DFT results

CuScTe2 (space group R3m) by r2SCAN+SOC (remark: The undoped crystal's own electrons and holes change the coefficient by 10 μV/K or more up to 10¹⁹ per cm³ at 300 K, up to 10²⁰ at 600 K and up to 10²⁰ at 900 K, and the second set's often at heavier doping and lower temperature too. Those values, of which some even have their sign reversed, hang on the overlap, and on giving electrons and holes the same relaxation time. r2SCAN can close a real gap. HSE06 gives these bands a gap of 0.40 eV) → Seebeck tensor component S_aa at 300 K without doping -33 uV/K, Seebeck tensor component S_aa at 600 K without doping -36 uV/K, Seebeck tensor component S_aa at 900 K without doping -38 uV/K, undoped thermopower at 300 K with ∇T along c 34 uV/K, undoped thermopower at 600 K with ∇T along c 66 uV/K, undoped thermopower at 900 K with ∇T along c 76 uV/K
triclinic C11H12N2S (space group P-1) by r2SCAN+rVV10 → S 3p orbital occupancy per atom 4.0, barycentre of the filled part of the S 3p band referenced to the valence band edge E_v -2.63 eV